First-principles data

r2SCAN predicts that β′-AgZn in Pm-3m has a SC gap of 0.022 meV, a superconducting London penetration depth of 24 nm, a coherence length of 10000 nm, a γ (with electron-phonon mass enhancement) of 1.5 mJ/(K² mol of formula units), a spin-summed density of states at the Fermi energy of 0.23 per eV per atom and a plasma frequency ωp of 9.7 eV.
HSE06 predicts that Au3Cd4 in I4/mmm has a near-Fermi-level density of states (DOS, window half-width ≈ 0.2 eV) of 0.235 states/eV per atom.
r2SCAN predicts that BaPd3Zn2 in P6/mmm has a dip position in the reflection spectrum of 510 nm and a dip reflectance of 51 %.
r2SCAN+rVV10 predicts that potassium hexabromoniobate(IV) (K2NbBr6) in I4/mmm has an E_above_hull of 12 meV per atom, an atomisation energy per atom of 3.43 eV atom⁻¹ and a volumetric mass density of 3.84 g/cm3.
r2SCAN + spin-orbit coupling gives CrFe2Ni in I4/mmm an orbital moment of Ni for c-axis magnetisation of 0.023 μB and a Ni orbital magnetic moment (spin quantization axis along a) of 0.027 μB.
MACE-MPA-0 (machine-learned potential) predicts that neutral V_Te (site 1 of 6) in SnGe2Te3 in Cm (36 atoms per supercell, pure elements as reference) has a defect formation enthalpy ΔHf of 1.46 eV.
HSE06 gives Li2PbF6 in P-31m a calculated min. direct gap of 5.46 eV.
r2SCAN predicts that TiTaAuC in R3m has a calculated Eg^SOC of 0.00 eV.
r2SCAN predicts that CdZnSeS in R3m has a conduction-band Fröhlich electron–phonon coupling constant of 0.483, an e⁻ polaron binding energy of 16 meV, an electron polaron effective mass of 0.15 m_0, a hole–LO-phonon Fröhlich coupling αh of 1.07, a binding energy of the hole polaron of 35 meV and a m* (hole polaron) of 0.90 m_0.
r2SCAN gives Sr2AuSn in P21/m an ε1 at 633 nm of -3.5 and an Im(ε) at 633 nm of 14.
r2SCAN predicts that SrGaGeH in P3m1 (at 600 K) has a cubic anharmonic force as a percentage of the harmonic force at classical thermal displacements of 28 and a 100 × κC/(κP + κC) of 3.
r2SCAN predicts that Ti2Ni3Zn in P-3m1 has a shear modulus of 56.3 GPa, a modulus of elasticity of 152 GPa, a ν of 0.35, a volumetric mass density of 7.35 g/cm3 and a bulk modulus B of 172 GPa.
r2SCAN predicts that W3Si4 in I4/mmm has a bulk modulus B of 247 GPa.
r2SCAN predicts that Ir2PdGa3 in P4/mmm has a width of the hyperbolic frequency range of 0.00 eV and an average interband ε₂ between 800 and 2500 nm of 20.
MACE-MPA-0 (machine-learned potential) gives LaNi3Si in P4mm a C44 of 30.13 GPa, a Poisson's ratio (Hill) of 0.370, a polycrystalline P-wave velocity of 4.436 km/s, a shear sound speed (polycrystalline) of 2.016 km/s and a Debye temperature (elastic) of 268.5 K.
r2SCAN+U predicts that olivine-type lithium cobalt phosphate has a minimum phosphorus–oxygen bond distance d_min of 1.52 Å, a minimum cobalt–oxygen bond distance d_min of 2.06 Å and a minimum lithium–oxygen bond distance d_min of 2.07 Å.